Simulation summary

InGaAs2(100) [zincblende (110)]/CuInSe2(110) heterojunction
functional: r²SCAN+rVV10 with dielectric-dependent hybrid r²SCAN band edges
remark: not checked against measurements
valence band offset (InGaAs2 relative to CuInSe2): 0.28 eV
conduction band offset (InGaAs2 relative to CuInSe2): 0.10 eV

NaLuSiO4 (Pnma), at 300 K
functional: r2SCAN meta-GGA
phonon thermal conductivity in the a direction inside one 100 nm grain: 3.0 W/m·K
grain-interior phonon thermal conductivity parallel to b at 100 nm grain size: 4.8 W/m·K
phonon thermal conductivity in the c direction inside one 100 nm grain: 3.6 W/m·K

MnSeO3 (P21/c, monoclinic)
functional: r²SCAN+U
ρ: 4.17 g/cc
E_hull (compound itself excluded from the hull): -7 meV atom⁻¹

antiperovskite Sr3SbN (Pm-3m, cubic)
functional: r²SCAN with spin–orbit coupling
valence-band spin-orbit splitting Δ_SO: 0.10 eV
valence-band spin splitting: 0.00 meV
valence-band spin-splitting strength α_v: 0.00 eV Å
SOC-induced conduction-band spin splitting: 0.00 meV
linear spin-splitting coefficient of the conduction band: 0.00 eV Å

BaP3 (C2/m, monoclinic)
functional: r²SCAN+rVV10
volume per atom: 24.6 Å^3/atom

MgSbAs (Pna21, orthorhombic)
functional: optPBE-vdW
polycrystalline longitudinal sound velocity: 3.799 km/s
transverse sound velocity v_t of the polycrystalline aggregate: 1.939 km/s
Debye temperature from elastic constants: 203.7 K

Sc2CoAuC (P4/mmm, tetragonal)
functional: r2SCAN meta-GGA
zz component of the Sc electric-field-gradient tensor in its principal axis system: -6.87 ×10²¹ V/m²
η_Q(Sc): 0.16
Sc NQCC (absolute value): 36.5 MHz
highest ν_NQR(Sc): 7.81 MHz
zz component of the Co electric-field-gradient tensor in its principal axis system: -7.17 ×10²¹ V/m²
η_Q(Co): 0.00

MnCo15 (Pm-3m, cubic)
functional: SevenNet-l3i5 (machine-learned potential)
volume per atom: 11.2 Å^3/atom

LaAlTiO5 (C2/c, monoclinic), biaxially strained by -3% in the (001) plane
functional: HSE06 hybrid DFT
computed minimum direct band gap: 5.313 eV
harmonic mean of the directional hole effective masses: 2.708 m_0
elastic strain energy: 20.67 meV atom⁻¹
average in-plane stress (tensile positive): -8.757 GPa

VNbC2 (I41/amd, tetragonal)
functional: PET-OMat-S (machine-learned potential)
remark: without LO-TO splitting
highest optical phonon frequency at Γ: 623 cm^-1

Ta2RhPd6 (C2/m)
functional: r2SCAN meta-GGA
N(E_F): 0.50 per eV per atom

Tl2TiF6 (P-3m1, trigonal)
functional: r2SCAN meta-GGA
r2SCAN gap without SOC: 4.12 eV